Calculated properties

At the r2SCAN+rVV10 with independent particles and HSE06's gap, at long wavelengths level, O4SeTe (Cc, monoclinic) (gap: HSE06, wavelength: 589, thickness: 500) shows a static refractive index in the independent-particle approximation of 2.09 and a static birefringence Δn (IPA) of 0.247.
According to r2SCAN with independent particles and HSE06's gap, at long wavelengths, Ag3BO3 (R-3c) (gap: HSE06, wavelength: 589, thickness: 500) has a static refractive index in the independent-particle approximation of 2.14 and a static birefringence Δn (IPA) of 0.115.
According to r2SCAN with independent particles and r2SCANh's gap, at long wavelengths, Cu2GeHgS3Se (Cm, monoclinic) (gap: own, wavelength: 589, thickness: 500) has a static refractive index in the independent-particle approximation of 3.055 and a static birefringence Δn (IPA) of 0.115.